Formula, Space group, Theory, Remark, Result
SSeSn, C2/m, DFT (LDA), -, unit cell volume (Z = 4) 285.0 Å³; volume per atom 23.75 Å³
CInLaNb, P63mc, SevenNet-0 (machine-learned potential), -, volume of the conventional unit cell 157.8 Å³; number of atoms in the cell 8
Br2O2Sr2Zn, C2/m, DFT (LDA), -, unit cell volume (Z = 2) 285.0 Å³
AlAs2In3P2, Pmm2, LAK, -, unit cell volume 212.6 Å³; number of formula units Z 1
Ag4Ga2La, Cmmm, DFT-PBEsol, -, unit-cell volume (Z = 2) 271.0 Å³
MoO15Sr5Ti4, Cmmm, r2SCAN+U, -, cell volume V (50 atoms) 607.0 Å³
HfTiAsP, P63mc, MS2, -, conventional cell volume 137.9 Å³; number of formula units Z 2
MnP-type AsMo, Pnma, SevenNet-l3i5 (machine-learned potential), -, volume of the conventional unit cell (Z = 4) 131.6 Å³
Ge4P4Ru, P1, DFT-PBEsol, -, unit cell volume 161.1 Å³; number of atoms in the cell 9; volume per atom 17.90 Å³
Al2Cu2Rh, P4/m, PET-MAD-S 1.6 (machine-learned potential), doubtful: it relaxed to a cell whose proportions differ from the given one's by over 8%, unit-cell volume (10 atoms) 127.6 Å³; volume per atom 12.76 Å³
CaMg3Rh4N4, I-42m, DFT (r2SCAN), -, unit cell volume 332.7 Å³; number of atoms in the cell 24
WMo3Se8, Pmm2, rev-vdW-DF2, -, unit-cell volume 247.1 Å³; number of formula units Z 1
AlAs7Ga6, R3, DFT (r2SCAN), -, unit cell volume (hexagonal axes) 956.3 Å³; number of formula units Z 3; volume per atom 22.77 Å³
Sc2SnSe5, Cm, r2SCAN+rVV10, -, volume of the unit cell 399.8 Å³; number of atoms in the cell 16; volume per atom 24.99 Å³
CoCu2In3, P-3m1, rVV10, -, volume of the conventional unit cell 100.8 Å³; number of formula units Z 1; volume per atom 16.80 Å³
Ag2I4Zn, I-4, hybrid DFT (HSE06), -, unit cell volume 519.8 Å³; number of atoms in the cell 14